| compound | symmetry | case | theory | γ [mJ/(mol K²)] |
|---|---|---|---|---|
| Ti2Fe2RhPtAl2 | P-4m2 | - | PBEsol+DMFT | 20.208 |
| MgCo2B2 | No. 139 | - | PBEsol+DMFT | 3.115 |
| SnMnS3 | No. 11 | keeping the CoMnS3 lattice | PBEsol+DMFT | 11.660 |
| WRu2Zn | No. 225 | P = 2.5 GPa | PBEsol+DMFT | 1.396 |
| RuPt4Ni3 | No. 139 | - | PBEsol+DMFT | 53.208 |
| Ca2Co3Au | R-3m | -1% biaxial strain in the (10-10) plane | PBEsol+DMFT | 132.12 |
| TiVAs(100) surface | No. 129 | 5.3 Å thick | PBEsol+DMFT | 10.620 |
| LaIrRhSnP | No. 129 | - | PBEsol+DMFT | 4.605 |
| YCoIn5 | No. 123 | uniaxially strained by +1.6% along [001] | PBEsol+DMFT | 7.105 |
| TiIrCoAl(110) surface | No. 99 | 4.3 Å thick | PBEsol+DMFT | 8.508 |
| CaLaCo4P4 | P4/mmm | (101) surface, 14.2 Å film | PBEsol+DMFT | 35.45 |
| Ni5Co2Sn | I4/mmm | at 2.5 GPa | PBEsol+DMFT | 129.60 |
| RuIr2Co2 | - | (0001) thin film, ~10 Å thick, indexed on the ordered crystal's axes, outermost Ir replaced by Cu | PBEsol+DMFT | 33.165 |
| Ir3Co | Imm2 | - | PBEsol+DMFT | 24.800 |
| NbNi7 | Fm-3m | - | PBEsol+DMFT | 42.944 |
| LiAgCu4Ga2S8 | No. 38 | - | PBEsol+DMFT | 24.27 |